DFT results

## Li2InGaS4 [I-4]
HSEsol results
unit cell volume: 333.2 Å³
number of formula units Z: 2

## SrCdZnSi2 [I-4m2]
OFR2 results
unit cell volume (Z = 2): 204.1 Å³